Computed values

crystal  space group  method  result
Nb-W-Rh compound Nb₁₄WRh  Cmmm, No. 65  r²SCAN  mean Bader atomic volume of niobium 17.1 Å3; mean Bader atomic volume of tungsten 20.5 Å3; mean Bader atomic volume of rhodium 20.4 Å3
barium copper iridium oxide (Ba₂CuIrO₆)  I4/mmm, No. 139  r2SCAN+U  mean Bader atomic volume of barium 21.1 Å3; mean Bader atomic volume of copper 8.9 Å3; mean Bader atomic volume of iridium 10.3 Å3; mean Bader atomic volume of oxygen 11.9 Å3
Co-Pd-Pt compound Co₄PdPt₅  P4/mmm, No. 123  r²SCAN  mean Bader atomic volume of cobalt 9.9 Å3; mean Bader atomic volume of palladium 14.2 Å3; mean Bader atomic volume of platinum 16.6 Å3
yttrium cobalt boride (YCo₄B₄)  P4₂/nmc, No. 137  r²SCAN  mean Bader atomic volume of yttrium 12.3 Å3; mean Bader atomic volume of cobalt 10.3 Å3; mean Bader atomic volume of boron 8.2 Å3
zinc platinum rhodium oxide (ZnPtRh₂O₆)  Cmmm, No. 65  r²SCAN  mean Bader atomic volume of zinc 10.0 Å3; mean Bader atomic volume of platinum 15.8 Å3; mean Bader atomic volume of rhodium 11.4 Å3; mean Bader atomic volume of oxygen 10.3 Å3
hafnium platinum antimonide (Hf₃Pt₃Sb₄)  I4̄3d, No. 220  r²SCAN  mean Bader atomic volume of hafnium 14.7 Å3; mean Bader atomic volume of platinum 23.4 Å3; mean Bader atomic volume of antimony 23.4 Å3
sodium strontium uranium fluoride (Na₂SrUF₈)  I4̄m2, No. 119  r2SCAN+U  mean Bader atomic volume of sodium 8.5 Å3; mean Bader atomic volume of strontium 15.9 Å3; mean Bader atomic volume of uranium 16.2 Å3; mean Bader atomic volume of fluorine 15.4 Å3
cobalt iridium germanide (CoIr₂Ge₄)  C2/m, No. 12  r²SCAN  mean Bader atomic volume of cobalt 11.9 Å3; mean Bader atomic volume of iridium 19.6 Å3; mean Bader atomic volume of germanium 15.8 Å3
cesium lithium rhodium iodide (Cs₂LiRhI₆)  P3̄m1, No. 164  r2SCAN+rVV10  mean Bader atomic volume of cesium 40.0 Å3; mean Bader atomic volume of lithium 3.9 Å3; mean Bader atomic volume of rhodium 16.4 Å3; mean Bader atomic volume of iodine 46.0 Å3
Ca2 O8 Se3  P1̄, No. 2  r²SCAN  mean Bader atomic volume of calcium 11.8 Å3; mean Bader atomic volume of selenium 16.5 Å3; mean Bader atomic volume of oxygen 15.3 Å3
gadolinium scandium oxide (GdScO₃)  P6₃/mmc, No. 194  r²SCAN  mean Bader atomic volume of gadolinium 14.3 Å3; mean Bader atomic volume of scandium 9.3 Å3; mean Bader atomic volume of oxygen 15.3 Å3
C₁₅H₁₅N₅O₂  P1̄, No. 2  r2SCAN+rVV10  mean Bader atomic volume of carbon 10.4 Å3; mean Bader atomic volume of hydrogen 6.4 Å3; mean Bader atomic volume of oxygen 15.6 Å3; mean Bader atomic volume of nitrogen 11.2 Å3
B1 Ca1 N1 Ru1  P4/nmm, No. 129  r²SCAN  mean Bader atomic volume of calcium 11.9 Å3; mean Bader atomic volume of ruthenium 16.6 Å3; mean Bader atomic volume of boron 6.1 Å3; mean Bader atomic volume of nitrogen 17.1 Å3
Sr-Cu-In compound SrCu₁₀In  Pmmm, No. 47  r²SCAN  mean Bader atomic volume of strontium 17.1 Å3; mean Bader atomic volume of copper 14.0 Å3; mean Bader atomic volume of indium 19.2 Å3
francium silver cobalt fluoride (Fr₂AgCoF₆)  Immm, No. 71  r2SCAN+U  mean Bader atomic volume of francium 33.8 Å3; mean Bader atomic volume of silver 19.3 Å3; mean Bader atomic volume of cobalt 7.3 Å3; mean Bader atomic volume of fluorine 13.7 Å3
C₁₆H₁₃ClO₂  P2₁, No. 4  r2SCAN+rVV10  mean Bader atomic volume of carbon 10.2 Å3; mean Bader atomic volume of hydrogen 6.2 Å3; mean Bader atomic volume of oxygen 16.1 Å3; mean Bader atomic volume of chlorine 30.8 Å3